Calculated properties

| compound | method | remark | result |
|---|---|---|---|
| a-Si25.9Ca6.4Mg5.5B4.7O31.7N25.9 | r2SCAN with HSE06's shift | a learned potential made the glass | computed optical band gap (Tauc) 5.07 eV; refractive index (633 nm) 1.762 |
| amorphous Si59B30Ca6Ba5 oxynitride with 8% N | r2SCAN with HSE06's shift | a learned potential made the glass | computed optical band gap (Tauc) 5.718 eV; refractive index (633 nm) 1.558 |
| amorphous germanium zirconium titanium lead oxide (Ge0.53Zr0.26Ti0.16Pb0.05O1.95) | r2SCAN with HSE06's shift | a learned potential made the glass | computed optical band gap (Tauc) 4.617 eV; refractive index (633 nm) 1.934 |
| amorphous Sb37Te54Se9 | r2SCAN with HSE06's shift | a learned potential made the glass; this method failed a lab check: Tauc gap, between like materials | computed optical band gap (Tauc) 0.693 eV |
| amorphous Ge50Ti26Zr24 oxide | r2SCAN with HSE06's shift | a learned potential made the glass | computed optical band gap (Tauc) 4.587 eV; refractive index (633 nm) 2.000 |
| amorphous Si63Al37 oxynitride with 63% N | r2SCAN with HSE06's shift | a learned potential made the glass | computed optical band gap (Tauc) 4.93 eV; refractive index (633 nm) 1.886 |
| amorphous hafnium magnesium lanthanum oxide (Hf0.42Mg0.39La0.19O1.515) | r2SCAN with HSE06's shift | a learned potential made the glass | computed optical band gap (Tauc) 5.54 eV; refractive index (633 nm) 1.962 |
| amorphous Zr43Si31Ta26 oxide | r2SCAN with HSE06's shift | a learned potential made the glass | computed optical band gap (Tauc) 5.049 eV; refractive index (633 nm) 1.952 |